Compound  Symmetry  System  Theory  Remark  Result
Na2AgTl3S6  C2/m  +2.25% biaxial strain in the (001) plane, other dimensions held  SCAN+rVV10  -  energy relative to the unstrained cell 8.289 meV/atom; mean in-plane stress, positive in tension 2.660 GPa
rhombohedral Sr₃TbRhO₆  R3̄c, #167  -  r2SCAN  -  mean Bader basin volume (Sr) 16.2 Å³; mean Bader basin volume (Tb) 14.4 Å³; mean Bader basin volume (Rh) 11.5 Å³; mean Bader basin volume (O) 13.7 Å³
hexagonal BaIr₃Sn₂  P6/mmm, #191  -  r2SCAN  -  unscreened plasma energy of free electrons 4.75 eV; least unscreened plasma energy over polarisations 2.81 eV; lowest plasmon 12.07 eV; plasmonic quality −ε1/ε2 at 633 nm 0.17; sunlight absorbed by an opaque piece 38 %; daylight through a 10 nm film 34 %
alpha-Al₂O₃  R3̄c, #167  calcium atom occupying an aluminum lattice site paired with an oxygen monovacancy (Ca_Al–V_O)  HSE06  -  transition level above valence band (+2/+1) 0.39 eV; transition level below conduction band (+2/+1) 7.72 eV; transition level above valence band (+1/0) 4.02 eV; transition level below conduction band (+1/0) 4.09 eV; transition level above valence band (0/-1) 4.95 eV; transition level below conduction band (0/-1) 3.16 eV
tetragonal Y₂PdGa₁₀  I4/mmm, #139  -  r2SCAN  -  resistivity times mean free path along worst axis 67.0 ×10⁻¹⁶ Ω m²
tetragonal Ca₅Zn₂Sb  I4/mcm, #140  -  r2SCAN  -  net spin moment (with spin-orbit coupling) 1.45 μB per formula unit
a-GeSbTe (atomic ratio Ge:Sb:Te = 23:18:59)  -  -  r2SCAN+D3  a learned potential made the glass  formation energy 0.019 eV/atom
trigonal NaInGa₂Cl₈  P3̄, #147  -  r2SCAN+rVV10  -  energy above hull 5 meV/atom; cohesive energy 3.19 eV/atom; density 2.94 g/cm³
La3InSe6  Cmc21  -  r2SCAN+rVV10  -  binding energy of a hydrogen-like donor 101.9 meV; orbital radius of a hydrogen-like donor 5.3 Å; static permittivity that screens a point charge 13.6
monoclinic CuMg₉O₁₀  C2/m, #12  -  r2SCAN and HSE06  has imaginary modes  electronic permittivity 3.19; refractive index 1.78; birefringence 0.029; reflectance below the gap 0.079; electronic polarisability 18.7 Å³ per formula unit; highest polar longitudinal frequency 724 cm-1
orthorhombic LaCuGe₃  Cmmm, #65  -  r2SCAN  -  formation energy -0.48 eV/atom
tetragonal Ta₄Mn₅Al  P4/mmm, #123  -  r2SCAN  -  states at Fermi level with spin-orbit coupling 0.30 per eV per atom; cohesive energy with spin-orbit coupling 5.11 eV/atom
Au2ZnSn  P21/m  -  r2SCAN  -  nearest neighbours (Au–Zn) 2.64 Å; nearest neighbours (Au–Sn) 2.77 Å
rhombohedral KAg₂YCl₆  R3̄, #148  at the lattice parameters of KAg₂BiCl₆  r2SCAN  -  static dielectric constant 6.9
orthorhombic BaPdS₂  Cmcm, #63  calculated at 600 K  r2SCAN+rVV10  -  frequency below which heat is carried in 100 nm grains (50%) 66 cm-1; frequency below which heat is carried in 100 nm grains (90%) 162 cm-1
monoclinic CaCoGe₂O₆  C2/c, #15  -  r2SCAN+U  -  electron density of states mass 0.39 m_e; effective density of conduction states at 300 K 6.2e+18 per cm³; distance to the next conduction band of its spin 0.91 eV; hole mass 14 m_e; hole density of states mass 10 m_e; effective density of valence states at 300 K 7.9e+20 per cm³